Computed values

r2SCAN with HSE06 band edges gives the Ba self-interstitial in β-K2SO4-type barium orthosilicate (remark: further charges may be stable) a zero phonon line (hole capture at charge +1) of 4.89 eV, a relaxation energy (hole capture at charge +1) of 1.06 eV, an emission peak if radiative (hole capture at charge +1) of 3.83 eV and an emission width at 300 K (hole capture at charge +1) of 0.60 eV.
HSE06 predicts that the (11-20) face of 2H-barium manganite [P63/mmc] (terminated by O over BaMnO, from the bulk band edges) has a surface ionization energy of 7.05 eV.
r²SCAN predicts that CaIr2GaSi [P4/nmm] has a resistivity times mean free path along worst axis of 22.5 ×10⁻¹⁶ Ω m².
r2SCAN+rVV10 with HSE06 band edges gives Al replacing Te in TeSe2 [R-3m] (in the growth that favours it most) (remark: further charges may be stable) a formation energy with Fermi level in mid gap of 0.19 eV.
r²SCAN predicts that KNaGdTaO5 [P4/nmm] has a bulk over shear modulus of 2.04, a longitudinal sound speed of 4.87 km/s, a transverse sound speed of 2.65 km/s, a mean sound speed of 2.96 km/s, a Debye temperature of 360 K and a minimum lattice thermal conductivity of 0.95 W/(m K).
r²SCAN predicts that La3CoC4 [C2/m] has a bulk modulus of 99 GPa.
r2SCAN+SOC gives La5YAu4Cd2 [I4mm] (on the lattice of La5YAu4Zn2) a theoretical band gap of 0.00 eV.
HSE06 predicts that the (1 0 0) face of SrVCoP2 [I-4m2] (3.8 Å film) (remark: doubtful) has a surface electron affinity of 3.52 eV.